According to r²SCAN, tetragonal Cu₃PdSc₄ in P4/mmm has a per-atom electron population of the occupied Sc(3d) states of 1.9, an occupied Sc 3d band center relative to the Fermi level of -2.02 eV, a per-atom electron population of the occupied Pd(4d) states of 9.3, an occupied Pd 4d band center relative to the Fermi level of -3.69 eV, a per-atom electron population of the occupied Cu(3d) states of 9.7 and an occupied Cu 3d band center relative to the Fermi level of -3.36 eV.
At the r²SCAN level, C-type RhP3O9 in Cc shows a DOS effective mass m_d* of the conduction band of 8.2 m0, an electron effective density of states (Nc) at room temperature of 5.9e+20 cm^-3, a gap to the next-higher conduction band of 0.00 eV, a hole effective mass m_h* of 8.1 m0, a hole density-of-states effective mass of 9.1 m0 and a N_V (300 K) of 6.9e+20 cm^-3.